Ag3Zn (Pm-3m) by DFT-PBE → unit cell volume (Z = 1) 68.18 Å³
orthorhombic In3Ti5 (#65) by DFT-PBEsol → unit cell volume (Z = 2) 288.3 Å³, volume per atom 18.02 Å³
orthorhombic PdSi2Ti (#26) by PET-MAD-S 1.6 (machine-learned potential) → unit cell volume (16 atoms) 235.5 Å³
As3Te2S2 (C2/m) by PET-MAD-S 1.6 (machine-learned potential) → cell volume (14 atoms) 366.6 Å³
Li13Sn5 (P-3m1) by DFT-PBE → volume of the unit cell (18 atoms) 325.4 Å³, volume per atom 18.08 Å³
PbSi (I-4m2) by DFT-PBE → unit cell volume (Z = 2) 98.61 Å³
PbAs2Te4 (Pnma) by r²SCAN+rVV10 → conventional cell volume (Z = 4) 851.8 Å³
Pb5Ge3O11 (P3) by r²SCAN+rVV10 → unit-cell volume 953.0 Å³, number of atoms in the cell 57
rhombohedral tantalum diboride (#166) by DFT-PBEsol → cell volume V (hexagonal axes, 27 atoms) 254.9 Å³
SnMg (Fm-3m) by DFT-r2SCAN → cell volume 208.8 Å³, number of formula units Z 4, volume per atom 26.10 Å³
triclinic C6H8N10S2Zn (#2) by r²SCAN+rVV10 → conventional cell volume (Z = 2) 617.2 Å³, volume per atom 11.43 Å³
rhombohedral AgK4S8U3 (#166) by r²SCAN+rVV10 → unit-cell volume (hexagonal axes, 48 atoms) 1243 Å³